DFT results

Formula; Symmetry; Case; experiment; Functional; Remark; Result
potassium neodymium sulfide KNdS2; R-3m, rhombohedral; Vac(S); -; r2SCAN+rVV10 with HSE06 band edges; further charges may be stable; emission width at 300 K (hole capture at charge +1) 0.46 eV
gahnite (zinc aluminate); -; -; a = 8.12 Å (gahnite, spinel); PBEsol; -; lattice constant a 8.093 Å
indium aluminum selenide InAlSe2; Cm, monoclinic; -; -; r2SCAN+rVV10; -; "electrons per atom (filled shells, In 5s) 1.7; band centre from the valence band top (filled shells, In 5s) -3.14 eV; electrons per atom (filled shells, In 5p) 1.1; electrons per atom (filled shells, Al 3p) 1.7; electrons per atom (filled shells, Se 4p) 4.6; band centre from the valence band top (filled shells, Se 4p) -2.90 eV"
Cr3Se3S; Cm, monoclinic; -; -; r2SCAN; -; volume 19.4 Å³ per atom
zirconium iron copper germanide Zr3Fe3CuGe2; P-62m, hexagonal; -; -; r2SCAN; -; volume 16.2 Å³ per atom
Ni-Zn-Al compound Ni2Zn2Al; Imma, orthorhombic; -; -; r2SCAN; -; "absorption of a small sphere in water (400 to 700 nm) 23 μm²/μm³; absorption of a small sphere in water (700 to 1350 nm) 6.0 μm²/μm³"
barium vanadium bromide Ba2VBr6; P2_1/c, monoclinic; -; -; r2SCAN+U+rVV10; -; "energy above hull 6 meV/atom; density 4.71 g/cm³"
cesium silver palladium bromide Cs3Ag2PdBr9; P-3m1, trigonal; -; -; r2SCAN+rVV10; -; "states at the Fermi level per eV per atom of its element (Ag 4d) 0.30; states at the Fermi level per eV per atom of its element (Pd 4d) 0.50; states at the Fermi level per eV per atom of its element (Br 4p) 0.25"
Ce-Cu-Al compound CeCuAl4; Cmcm, orthorhombic; -; -; r2SCAN; -; volume 18.2 Å³ per atom
Mg7Cd(TeO4)(SO4)7; P1, triclinic; -; -; r2SCAN0; -; calculated band gap 6.60 eV
cesium gadolinium mercury selenide CsGdHgSe3; Cmcm, orthorhombic; -; -; r2SCAN+rVV10; -; "Neel temperature 2.9 K; mean field temperature 7.2 K; Curie Weiss temperature -7.9 K; magnon bandwidth 0.53 meV; fastest magnon speed 0.29 km/s"
Cd3Hg2S4Te; Imm2; -; -; Stillinger-Weber (force field); -; lowest optical phonon at the zone centre (negative if imaginary) 44.27 cm⁻¹
Tl2SeBr6; I4/m, tetragonal; -; -; r2SCAN + spin-orbit coupling; -; "valence split off energy 0.26 eV; valence spin splitting 0.00 meV; valence spin splitting coefficient α 0.00 eV Å; conduction spin splitting 0.00 meV; conduction spin splitting coefficient α 0.00 eV Å"
Be2SnGeAs4; I-4; -; -; r2SCAN; -; bulk modulus 72 GPa
nickel chromium fluoride NiCrF6; R-3, rhombohedral; -; -; r2SCAN+U; -; "nearest neighbours (Cr–F) 1.83 Å; nearest neighbours (Ni–F) 1.99 Å"
CsPdCl3; Ibam; -; -; r2SCAN+rVV10; -; "rms displacement along one axis at 298 K (Cs) 0.180 Å; rms displacement along one axis at 298 K (Pd) 0.167 Å; rms displacement along one axis at 298 K (Cl) 0.204 Å"
Ba2Mg2B2TeO10; Cmce, orthorhombic; for T = 600 K; -; r2SCAN; -; "frequency below which heat is carried (50%) 68 cm-1; frequency below which heat is carried (90%) 315 cm-1"
V3OF7; C2221; -; -; r2SCAN+U; -; bulk modulus 91 GPa
(110)-oriented MoSi2O6 surface; C2/c, monoclinic; terminated by O over MoO, from the bulk band edges; -; r2SCAN+U; -; surface electron affinity 4.18 eV
Ni6Al5Si; Cmmm; -; -; r2SCAN; -; density of states within about 0.4 eV of the Fermi level 0.376 states/eV per atom
lithium calcium hydride LiCaH3; R-3c, rhombohedral; -; -; r2SCAN; -; "mean energy to give off all its H2 1.95 eV per molecule; mass that it can give off as H2 6.04 %"
Hf-Nb-In compound HfNb3In2; P1, triclinic; under biaxial strain of -2% in the (001) plane; -; r2SCAN; -; volume 19.2 Å³ per atom
InSbS4; P2/m, monoclinic; -; -; r2SCAN+rVV10 and r2SCAN; -; mean longitudinal polar phonon 35 meV
Y6As2P3S; C2/m, monoclinic; -; -; r2SCAN; -; formation energy -1.96 eV per atom
AcSbS3; P21/m; -; -; HSE06; -; "calculated least direct gap 2.74 eV; calculated band gap with spin-orbit coupling 2.53 eV; calculated least direct gap with spin-orbit coupling 2.71 eV"
Ti3O5F; P-1; -; -; HSE06; -; sizes of the largest moments within atomic spheres (Ti) 0.70 μB
CaBe2Ge2-type YIr2Si2; -; -; -; r2SCAN+rVV10; -; "work of adhesion to sapphire(0001) by r2SCAN+rVV10 2.82 J/m²; wetting ratio with sapphire(0001) by r2SCAN+rVV10 0.67"
Ag3SbO4; P4122; holes; -; HSE06 + spin-orbit coupling; -; "highest power factor over relaxation time (300 K) 9.6 ×10¹⁰ W/(m K² s); highest power factor over relaxation time (600 K) 17 ×10¹⁰ W/(m K² s); highest power factor over relaxation time (900 K) 18 ×10¹⁰ W/(m K² s)"
Zr-Ir-Ga compound Zr4IrGa; I422, tetragonal; -; -; r2SCAN+SOC; -; formation energy -0.60 eV per atom
calcium titanium antimonide CaTiSb2; R3m, rhombohedral; -; -; HSE12; -; volume 26.4 Å³ per atom
As4Se4IBr3; Cm, monoclinic; -; -; rVV10; -; bulk modulus 24 GPa
Bi(HSeO3)(SeO3); Cc, monoclinic; Mg(Bi), defect formation energy minimized over growth conditions; -; r2SCAN+rVV10 with HSE06 band edges; further charges may be stable; formation energy with Fermi level in mid gap 0.44 eV